Computed values

MnPd5Ga (P4/mmm)
functional: r²SCAN
ωp: 3.90 eV
rms Fermi velocity ⟨v_F²⟩^(1/2): 4.54 ×10⁵ m/s
product of resistivity and mean free path: 17.0 ×10⁻¹⁶ Ω m²
smallest principal plasma frequency: 3.75 eV
max. plasma freq.: 3.98 eV
product of bulk resistivity and mean free path (ρ0λ) along the optimal axis: 16.1 ×10⁻¹⁶ Ω m²

C4H12CuN8 (P-1)
functional: r²SCAN+rVV10
enthalpy of formation: 0.0 eV/atom

Ga impurity on the Si site at the Ag(111)/Si(111) interface, 0.65×10¹⁴ cm⁻²
functional: r²SCAN
remark: another sort of site lies lower; an idealized interface; this method failed its lab check
E(impurity at interface) − E(impurity in bulk Si): -0.56 eV
change in n-type Schottky barrier height (doped − undoped): -0.01 eV

rubidium tantalate (RbTaO3) (Pm-3m)
functional: G0W0 from r²SCAN (with r²SCAN's spin-orbit coupling added)
theoretical difference between the direct and fundamental band gaps (G0W0+SOC): 0.49 eV

calcium gallium oxide Ca2Ga2O5 (Ima2), Ga 2p core level, reference: gallium, in space group 64
functional: r²SCAN
core-electron binding energy (CEBE) measured from the VB top: 1115.77 eV
core-level shift: -0.63 eV
initial-state contribution to the core-level shift: -2.77 eV
final-state contribution to the core-level shift: 2.14 eV

SrZnPF (P4/nmm), Fe substituting for Zn (Fe_Zn), optimal growth conditions for forming the defect
functional: r²SCAN with HSE06 band edges
formation energy at the VBM for charge state +1: -0.28 eV
formation energy at the VBM for charge state 0: 0.48 eV
formation energy at the VBM for charge state -1: 1.85 eV
formation energy at the VBM for charge state -2: 4.11 eV

potassium oxide K6O (P6_3/m)
functional: r²SCAN
plasma frequency anisotropy ωp,mid/ωp,max along the principal axes: 0.97
solar absorptivity of a planar surface: 31 %
daylight transmittance at a film thickness of 10 nm: 90 %
plasmonic FOM (−Re ε/Im ε) at 633 nm: 2.14
reflectance at 633 nm: 65 %
reflectance contrast between polarisations at 633 nm: 10 points

lithium cyanide (LiCN) (Pnma), [001]–[010] shear strain: +2.4%
functional: TM
effective mass of electrons: 1.41 m₀